F6 Mn1 Ni1 [R-3] was studied in r²SCAN+U, where its phonon mean free path at 50% cumulative lattice thermal conductivity at room temperature (BTE, r2SCAN+U) equals 30.3 nm and its four-phonon scattering fraction for heat-carrying modes at room temperature from the Boltzmann transport equation with r2SCAN+U equals 8.4 %.